Computed values

According to r²SCAN, PdSn₂ with 2 of 8 Pd atoms replaced by Cu has a volume change relative to the constituent elements of -5.65 %, an energy of formation ΔEf of -0.3054 eV/atom and a signed distance to the convex hull of competing phases (negative if stable) of 0.0177 eV/atom.
At the r²SCAN level, Cu3Al with Co on 2 of 18 Cu sites shows a volume change relative to the constituent elements of -4.06 %, an energy of formation ΔEf of -0.180 eV/atom and a signed distance to the convex hull of competing phases (negative if stable) of 0.045 eV/atom.
According to r²SCAN, Cu10Sn3 with Co on 6 of 20 Cu sites and Al on 3 of 6 Sn sites (remark: it fails the test of stability) has a volume change relative to the constituent elements of -5.24 %, an energy of formation ΔEf of -0.01024 eV/atom and a signed distance to the convex hull of competing phases (negative if stable) of 0.12 eV/atom.
At the r²SCAN level, Ni₃Sn₄ with 6 of 12 Sn atoms replaced by In shows a volume change relative to the constituent elements of -10.76 %, an energy of formation ΔEf of -0.2174 eV/atom and a signed distance to the convex hull of competing phases (negative if stable) of 0.0224 eV/atom.